Calculated properties

GGA-PBE predicts that zinc-blende HgS has a volume of the conventional unit cell (8 atoms) of 216.4 Å³ and a volume per atom of 27.05 Å³. r²SCAN predicts that BiZr2O2 (I4/mmm) has a unit-cell volume (10 atoms) of 162.9 Å³.